First-principles data

Within DFT-PBEsol, CoCuAl<sub>2</sub> (Cmme, orthorhombic) is found to have a density of electronic states g(E) within roughly 0.2 eV on either side of the Fermi level of 0.115 states/eV per atom, a Hill shear modulus of 93.89 GPa, an E<sub>VRH</sub> of 235.7 GPa, a Hill-averaged Poisson ratio of 0.255, a longitudinal wave velocity of the polycrystalline aggregate of 6.873 km/s and a polycrystalline transverse sound velocity of 3.942 km/s.